Simulation summary

[r2SCAN+D4] AgCN (R3m, #160): density = 4.32 g/cm³, energy above competing phases = 489 meV/atom [observed: density = 3950 kg/m³, or 3.95 g/cm³ (298 K)]
[PBEsol with the coupling to phonons] La4Th (R-3m, #166): Sommerfeld coefficient γ = 59.17 mJ/(mol K²)